Computed values

Calculations on NpHf2Se6 (C2/m) with r2SCAN+rVV10 yield a cell volume per atom of 27.4 Å3/atom.

Calculations on NiIn2 (P4/mmm) with hybrid DFT (HSE06) yield a lowest optical phonon frequency at Γ (imaginary shown as negative) of 76.42 cm⁻¹.

With DFT (r2SCAN), we obtain for ZnZr4N2S (P-6m2) an average Bader charge of Zn of -1.15 e, an average Bader charge of Zr of 1.65 e, an average Bader charge of N of -1.99 e and an average Bader charge of S of -1.47 e.

Calculations on K3AgSe2 (R-3c) with r2SCAN+rVV10 yield an effective mass of conduction electrons within the a–b plane of 0.54 m0 and a conduction-band effective mass along c of 0.23 m0.